First-principles data

compound & space group & case & theory & remark & result \\
\hline
Nb$_{3}$W & Immm & - & hybrid DFT (HSE06) & without LO-TO splitting & ω$_{max}$(Γ) 228 1/cm \\
I$_{6}$SnTlY & P312 & fixed YTlGeI$_{6}$ cell & DFT (PBEsol) & - & orientationally averaged electronic relative permittivity ε$_{r}$,∞ 5.802; directionally averaged long-wavelength refractive index 2.409 \\